Computed values

* rhombohedral Ni2PdPtTe6 (space group R3, rhombohedral): HSE06 calculated band gap 0.00 eV